r2SCAN with HSE06 band edges run on alpha-calcium silicon nitride, nickel on the calcium site (Ni(Ca)), 8c site (0.24, 0.51, 0.57), most favorable growth conditions for this defect (remark: further charges may be stable) finished: defect formation energy of the +2 charge state for E_F at the valence band edge = 1.25 eV, defect formation energy of the 0 charge state for E_F at the valence band edge = 1.65 eV, defect formation energy of the -1 charge state for E_F at the valence band edge = 3.79 eV, defect formation energy of the -2 charge state for E_F at the valence band edge = 6.87 eV, defect formation energy of the -3 charge state for E_F at the valence band edge = 11.59 eV, defect formation energy of the -4 charge state for E_F at the valence band edge = 16.22 eV
DFT (r2SCAN) run on triclinic In4Au5Ge (No. 1) finished: modulus of rigidity = 15.1 GPa, Young's modulus of elasticity = 42.5 GPa, Poisson ratio (ν) = 0.41, D_calc = 11.8 g/cm³, incompressibility K = 71.8 GPa, universal elastic anisotropy index = 1.8
DFT (r2SCAN) run on monoclinic Al3GdCaO7 (No. 4) finished: Ca-site V_zz = -4.04 ×10²¹ V/m², quadrupole asymmetry parameter for calcium = 0.24, abs(C_Q) for Ca = 3.99 MHz, highest nuclear quadrupole resonance frequency of calcium = 0.850 MHz, Gd-site V_zz = -20.0 ×10²¹ V/m², quadrupole asymmetry parameter for gadolinium = 0.25
r2SCAN shifted to the HSE06 gap with spin–orbit coupling run on tetragonal PaCs2OCl5 (No. 107) finished: RI (long-wavelength limit) = 1.69, optical permittivity ε_opt = 2.87, refractive index at a wavelength of 589 nm = 1.72, Δn (long-wavelength limit) = 0.012, birefringence (λ = 589 nm) = 0.010, Abbe coefficient = 43
r2SCAN+U run on rhombohedral SnCr2CdO6 (No. 146) finished: splitting between the top valence band and the next same-spin band = 0.09 eV
DFT (r2SCAN) run on trigonal GeZr2C3 (No. 156) finished: lowest optical-branch frequency at the BZ center (negative for an imaginary mode) = 43.99 cm-1
DFT (r2SCAN) run on Ag2SnGeS4 (Pmn21) finished: r2SCAN gap without SOC = 1.77 eV
DFT (r2SCAN) run on BaPdAs (P-6m2) finished: superconducting gap parameter Δ = 0.11 meV, London penetration length = 56 nm, coherence length = 780 nm, γ (with electron-phonon mass enhancement) = 5.0 mJ/(K² mol of formula units), D(E_F) including both spins = 0.47 per eV per atom, plasma energy ħω_p = 4.3 eV
hybrid DFT (HSE06) run on 2H-WSe2 (P63/mmc), In on W's site (remark: further charges may be stable) finished: E(0/-) - E_VBM = 0.66 eV, E_CBM - E(0/-) = 0.87 eV
PBEsol+DMFT at 600 K run on rutile-type ruthenium(IV) oxide, double counting: following, bands: pbesol, kelvin: 600 finished: DMFT magnetic-ion character of the band-edge states (lesser of the two edge values, 0 if there is no gap or a broad band defines it) = 0.00 %, quasi-particle weight from dynamical mean-field theory = 0.58
GW (G0W0@r2SCAN) run on cubic perovskite PZO finished: calculated minimum direct band gap = 3.64 eV, Z(VBM) = 0.74, quasi-particle pole strength at the conduction band bottom = 0.83, calculated E_gap with SO coupling = 3.23 eV, calculated E_g^dir (with SOC) = 3.24 eV
r2SCAN+rVV10 and r2SCAN run on NiP2Se6 (C2) finished: maximum longitudinal piezoelectric stress coefficient = 0.11 C m⁻², maximum longitudinal piezoelectric strain constant = 2.9 pC/N, absolute value of the hydrostatic piezoelectric modulus d_h = 0.8 pC/N, piezoelectric voltage constant g_33 maximized over crystal orientation = 17.2 mV m/N, highest thickness coupling coefficient k_t² = 0.1 %, highest electromechanical coupling k² in the thickness-shear mode = 0.3 %